Simulation summary

With r2SCAN+rVV10, we obtain for Mg5ZnAs4 (Pm, no. 6) a density of 3.95 g/cm³, a formation energy ΔEcp relative to the most competing phases of 15 meV/atom and an E_coh per atom of 2.98 eV per atom. With r2SCAN+rVV10, we obtain for PbTe (P63/mmc) a density of 8.07 g/cm³, a formation energy ΔEcp relative to the most competing phases of 11 meV/atom and an E_coh per atom of 3.26 eV per atom. In experiments on PbTe (Fm-3m), the density is 8.16 g/cm³ (300 K) and the cohesive energy is 465 kJ/mol (heats of formation). Calculations on Al2Si4O11 (P1, no. 1) with r2SCAN yield a density of 2.78 g/cm³ and an E_coh per atom of 6.44 eV per atom. With PBE, we obtain for Ir3Ge4Si3 (Im-3m) a density of 9.77 g/cm³, a formation energy ΔEcp relative to the most competing phases of 110 meV/atom, an E_coh per atom of 5.36 eV per atom and a total DOS at the Fermi energy of 0.05 per eV per atom. With r2SCAN+rVV10, we obtain for Rb3Cr5O10 (Cm, no. 8) a density of 4.63 g/cm³, a formation energy ΔEcp relative to the most competing phases of 21 meV/atom, an E_coh per atom of 5.04 eV per atom and a total DOS at the Fermi energy of 0.35 per eV per atom. Calculations on K5Ni2F12 (R-3m, no. 166) with r2SCAN+U yield a density of 3.01 g/cm³, a formation energy ΔEcp relative to the most competing phases of 27 meV/atom and a total DOS at the Fermi energy of 0.41 per eV per atom. Calculations on TlPaF6 (Cmme, no. 67) with r2SCAN yield a density of 6.35 g/cm³ and an E_coh per atom of 5.31 eV per atom. Calculations on TiVMn3 (P4/nmm, no. 129) with r2SCAN yield a density of 6.23 g/cm³, an E_coh per atom of 3.95 eV per atom and a total DOS at the Fermi energy of 0.644 per eV per atom. With r2SCAN, we obtain for Li2CdSi (R-3m, no. 166) a density of 4.02 g/cm³, a formation energy ΔEcp relative to the most competing phases of 37 meV/atom, an E_coh per atom of 2.43 eV per atom and a total DOS at the Fermi energy of 0.08 per eV per atom. Calculations on Li5NCl2 (R-3m, no. 166) with r2SCAN yield a density of 1.82 g/cm³ and a formation energy ΔEcp relative to the most competing phases of 0 meV/atom. With r2SCAN, we obtain for Ruddlesden–Popper Ag2La2Ti3O10 a density of 6.24 g/cm³, a formation energy ΔEcp relative to the most competing phases of 38 meV/atom and an E_coh per atom of 6.23 eV per atom. Calculations on Hf2GeH (I4/mcm, no. 140) with r2SCAN yield a density of 12.10 g/cm³, a formation energy ΔEcp relative to the most competing phases of -45 meV/atom, an E_coh per atom of 5.45 eV per atom and a total DOS at the Fermi energy of 0.30 per eV per atom. With r2SCAN, we obtain for Li4MgPdHg2 (I4/mmm, no. 139) a density of 7.11 g/cm³, an E_coh per atom of 1.94 eV per atom and a total DOS at the Fermi energy of 0.336 per eV per atom. Calculations on ScZrPd2 (Fm-3m) with r2SCAN yield a density of 7.93 g/cm³, a formation energy ΔEcp relative to the most competing phases of 56 meV/atom, an E_coh per atom of 5.22 eV per atom and a total DOS at the Fermi energy of 0.81 per eV per atom. Calculations on Mg2Co3Cu (P63/mmc) with PBE yield a density of 5.88 g/cm³, a formation energy ΔEcp relative to the most competing phases of 46 meV/atom, an E_coh per atom of 3.61 eV per atom and a total DOS at the Fermi energy of 0.89 per eV per atom. Calculations on Na2TiO3 (Fddd, no. 70) with r2SCAN+rVV10 yield a density of 3.70 g/cm³, a formation energy ΔEcp relative to the most competing phases of 11 meV/atom and an E_coh per atom of 5.31 eV per atom. Experimentally, Na2TiO3 (phase not stated) has a density of 3.19 g/cm³. Calculations on BaAuSb (P63/mmc) with PBE yield a density of 7.93 g/cm³, a formation energy ΔEcp relative to the most competing phases of -159 meV/atom, an E_coh per atom of 3.48 eV per atom and a total DOS at the Fermi energy of 0.044 per eV per atom. Calculations on L12 Pt3Ag (Pm-3m) with r2SCAN yield a density of 18.42 g/cm³, a formation energy ΔEcp relative to the most competing phases of 44 meV/atom, an E_coh per atom of 4.97 eV per atom and a total DOS at the Fermi energy of 0.81 per eV per atom. Calculations on HfNF (P21/m, no. 11) with r2SCAN yield a density of 9.37 g/cm³, a formation energy ΔEcp relative to the most competing phases of 17 meV/atom and an E_coh per atom of 6.84 eV per atom. Calculations on TiPdAs (P-62m) with r2SCAN yield a density of 8.02 g/cm³, a formation energy ΔEcp relative to the most competing phases of 31 meV/atom, an E_coh per atom of 4.67 eV per atom and a total DOS at the Fermi energy of 0.13 per eV per atom. With rev-vdW-DF2, we obtain for K2GeBr6 (Fm-3m, no. 225) a density of 3.82 g/cm³. With r2SCAN+rVV10, we obtain for barium carbonate (P63/m, no. 176) a density of 4.11 g/cm³, a formation energy ΔEcp relative to the most competing phases of 175 meV/atom and an E_coh per atom of 6.02 eV per atom. In experiments on BaCO3 (Pnma), the density is 4.3 g/cm³ (synthetic). With PBEsol, we obtain for YCo2B2C (I4/mmm, no. 139) a density of 6.39 g/cm³ and a total DOS at the Fermi energy of 0.62 per eV per atom. Calculations on Rb2HgSnTe4 (I-42m) with r2SCAN+rVV10 yield a density of 5.80 g/cm³, a formation energy ΔEcp relative to the most competing phases of -28 meV/atom and an E_coh per atom of 2.69 eV per atom. With r2SCAN+rVV10, we obtain for NaCl·H2O (Pmma, no. 51) a density of 1.85 g/cm³, a formation energy ΔEcp relative to the most competing phases of 14 meV/atom and an E_coh per atom of 3.48 eV per atom. Calculations on Ba2La2Bi3 (R-3m, no. 166) with r2SCAN+rVV10 yield a density of 6.11 g/cm³, a formation energy ΔEcp relative to the most competing phases of 134 meV/atom and an E_coh per atom of 4.02 eV per atom. With r2SCAN, we obtain for TaBO4 (I41/amd) a density of 8.00 g/cm³, a formation energy ΔEcp relative to the most competing phases of -64 meV/atom and an E_coh per atom of 7.14 eV per atom. In experiments on it, the density is 7.86 g/cm³ (behierite). With PBE, we obtain for kermesite (antimony oxysulfide) (P-1, no. 2) a density of 4.39 g/cm³, a formation energy ΔEcp relative to the most competing phases of 3 meV/atom and an E_coh per atom of 3.53 eV per atom. Experimentally, Sb2OS2 (P-1) has a density of 4.6 g/cm³ (kermesite, specific gravity of natural mineral). Calculations on nickel hexacyanoplatinate (Fm-3m, no. 225) with r2SCAN+rVV10 yield a density of 2.43 g/cm³, a formation energy ΔEcp relative to the most competing phases of 388 meV/atom and an E_coh per atom of 5.80 eV per atom. Calculations on Nb4CoBe (P4/mcc) with r2SCAN yield a density of 8.00 g/cm³, a formation energy ΔEcp relative to the most competing phases of 51 meV/atom, an E_coh per atom of 5.78 eV per atom and a total DOS at the Fermi energy of 1.07 per eV per atom. Calculations on Tc3As7 (Im-3m, no. 229) with r2SCAN yield a density of 8.07 g/cm³, a formation energy ΔEcp relative to the most competing phases of 24 meV/atom, an E_coh per atom of 4.12 eV per atom and a total DOS at the Fermi energy of 0.46 per eV per atom. Calculations on Ca12Mg7 (Im-3, no. 204) with r2SCAN yield a density of 1.59 g/cm³, a formation energy ΔEcp relative to the most competing phases of 92 meV/atom, an E_coh per atom of 1.93 eV per atom and a total DOS at the Fermi energy of 0.82 per eV per atom.